zuktamrurite (iron diphosphide), Hᵢ, in the growth environment that most promotes this defect | r2SCAN with HSE06 band edges (remark: further charges may be stable) | formation energy with Fermi level at valence band top (charge +1): 0.65 eV
Ni₃GaTe₂ [P6₃/mmc, hexagonal] | r2SCAN+rVV10 | resistivity times mean free path along worst axis: 77.1 ×10⁻¹⁶ Ω m²
β-vanadia [P2₁/m, monoclinic], Oᵢ, reservoirs: phases into which the host would decompose | r2SCAN+rVV10 with HSE06 band edges | formation energy with Fermi level in mid gap: 1.53 eV
AgAuGa₂Se₄ [I4̄, tetragonal] | r²SCAN (remark: doubtful: the gap is so narrow that the bands may be inverted) | mean electron effective mass: 0.04 m_e
Hg2Cd3 [C2/m] | r²SCAN (remark: doubtful: it relaxed to a cell whose proportions differ from the given one's by over 8%) | volume: 23.0 Å³/atom
Al2MoSe4 [C2/m] | r2SCAN+rVV10 (remark: the magnetic order is undecided) | largest atomic moment: 0.43 μB | magnetisation: 0.01 T | size of the spin polarisation at Fermi level: 0.00 % | lead of parallel spins over the best other order: 1 meV per magnetic atom
Mn₂Au(001) (I4/mmm)/Bi₂MgO₆(100) (P4₂/mnm) | r2SCAN+rVV10 (remark: this method failed a lab check: work of separation) | work of separation: 5.86 J/m²
WFe₄Ni₁₅ [P4/mmm, tetragonal] | r²SCAN | net magnetic moment: 0.00 μB/atom
SrMnOSe [P2₁/m, monoclinic] | r²SCAN | rms displacement along one axis at 298 K (Sr): 0.115 Å | rms displacement along one axis at 298 K (Mn): 0.116 Å | rms displacement along one axis at 298 K (O): 0.115 Å | rms displacement along one axis at 298 K (Se): 0.119 Å
RbGdO2 [R-3m], temperature: 300 | Boltzmann equation in PET-OMat, on a structure that the potential relaxed and DFT didn't | mean lattice thermal conductivity at 300 K by the Boltzmann equation in a learned potential: 4.77 W/(m K) | lattice thermal conductivity in its best direction at 300 K by the Boltzmann equation in a learned potential: 5.71 W/(m K) | lattice thermal conductivity in its worst direction at 300 K by the Boltzmann equation in a learned potential: 2.90 W/(m K) | ratio of the best direction's lattice thermal conductivity to the worst's at 300 K by the Boltzmann equation in a learned potential: 1.97 | mean lattice thermal conductivity with one isotope of each element at 300 K by the Boltzmann equation in a learned potential: 4.82 W/(m K) | mean width of the phonons, as a share of their frequency, at 300 K by the Boltzmann equation in a learned potential: 2.95 %
HfAlC₂ [P4/mmm, tetragonal], -1.2% [001] uniaxial strain | r²SCAN | lowest optical phonon at the zone centre (negative if imaginary): 195.1 cm⁻¹
Ba₂CaCu₂MoO₈ [P4/mmm, tetragonal] | r²SCAN | volume: 13.1 Å³/atom
rock-salt scandium mononitride [Fm3̄m, cubic], O_{N} | DD-RSH-CAM (remark: further charges may be stable) | transition level above valence band (+1/0): 0.95 eV | transition level below conduction band (+1/0): 0.00 eV
K4Co(PO4)2 [C2/m] | r2SCAN+U | nearest neighbours (P–O): 1.54 Å | nearest neighbours (Co–O): 2.12 Å | nearest neighbours (K–O): 2.59 Å
WV₂MoSe₈ [Cm, monoclinic], biaxial ε∥ = -1.6%, (100) plane | r2SCAN+D3(BJ) | volume: 19.6 Å³/atom
Zn₃Se₂S [Cc, monoclinic] | r²SCAN | mean electron effective mass: 0.16 m_e
WTeO6 [P-3m1] | r2SCAN+U | shear modulus: 109 GPa | Young's modulus: 245 GPa
indium(III) nitride, As_{In}, site fraction 1/24 | LDA | substitution energy: 1.77 eV
W2IrB2 [Immm] | r²SCAN | absorption of a small sphere in water (400 to 700 nm): 11 μm²/μm³ | absorption of a small sphere in water (700 to 1350 nm): 3.6 μm²/μm³
Hf2FeRh [P4/mmm] | r²SCAN | reflectance (450 nm): 46 % | reflectance (550 nm): 51 % | reflectance (633 nm): 54 % | reflectance (650 nm): 54 %
Cs₂Pb₂S₃ [P2₁/c, monoclinic] | r2SCAN shifted to the HSE06 gap+SOC | refractive index at 589 nm (nearly perpendicular to the ab plane): 2.68 | refractive index at 589 nm (along b): 2.69 | refractive index at 589 nm (at 5° from a): 3.31
KCu₂Ni₂S₃ [Pmm2, orthorhombic], double counting: fixed, bands: r2scan, kelvin: 600 | r2SCAN+DMFT at 600 K with a fixed double counting | magnetic ions' share of the states at the poorer edge of the gap by DMFT, taken as 0 if there is no gap or a wide band sets it: 0.00 %
Y₂ScInN₄ [P4/mmm, tetragonal], (001) biaxial strain, ε∥ = -1.5%, ε⊥ = 0 | PET-MAD-S 1.6 (machine-learned potential) | lowest optical phonon at the zone centre (negative if imaginary): -101.0 cm⁻¹
GaGeWOx glass (Ga:Ge:W = 50:30:20) | r2SCAN+rVV10 (remark: a learned potential made the glass; this method failed its lab check; its conductivities tend to be low) | Allen-Feldman thermal conductivity (100 K): 0.340 W/(m K) | Allen-Feldman thermal conductivity (150 K): 0.437 W/(m K) | Allen-Feldman thermal conductivity (200 K): 0.498 W/(m K) | Allen-Feldman thermal conductivity (250 K): 0.541 W/(m K) | Allen-Feldman thermal conductivity (400 K): 0.613 W/(m K) | Allen-Feldman thermal conductivity (500 K): 0.637 W/(m K)
Co6GaAl5 [Cmmm], (021) surface, ending in half a plane of Ga over Co | r²SCAN | moment within spheres of topmost atoms (Co): 1.68 μB
P63/m PrBr3(11-20) on R-3m TlSbTe2(10-14), fit 4 | r2SCAN+rVV10 with HSE06 band edges (remark: 4f levels left out) | valence offset (film less substrate): -3.41 eV | conduction offset (film less substrate): 0.785 eV
europium polonide [Fm3̄m, cubic] | r2SCAN+rVV10 | electrons per atom (filled shells, Eu 5d): 1.4 | band centre from the Fermi level (filled shells, Eu 5d): -3.86 eV | electrons per atom (filled shells, Eu 4f): 6.9 | band centre from the Fermi level (filled shells, Eu 4f): -0.33 eV | electrons per atom (filled shells, Po 6p): 4.5 | band centre from the Fermi level (filled shells, Po 6p): -3.04 eV
CoSn₄ [Ccce, orthorhombic] | LDA (VWN) | density of states within about 0.4 eV of the Fermi level: 0.462 states/eV per atom
HoIrF₇ [P2₁, monoclinic] | r²SCAN (remark: 4f levels left out) | energy above hull: 0.0 meV/atom | density: 6.45 g/cm³ | net moment without 4f moments: 1 μB per formula unit | formation energy with spin-orbit coupling: -2.949 eV/atom
strontium pyroarsenate [C2/m, monoclinic] | r²SCAN | elastic constant (C44): 40.0 GPa | elastic constant (C55): 46.7 GPa | elastic constant (C66): 27.3 GPa | elastic constant (C15): -16.9 GPa | elastic constant (C25): 25.6 GPa | elastic constant (C35): 8.4 GPa
V₄FeNi₁₅ [P4/mmm, tetragonal] | r²SCAN | net magnetic moment: 0.42 μB/atom
C₆F₁₅P [R3̄, rhombohedral], under 3 GPa pressure | r²SCAN | calculated band gap: 5.14 eV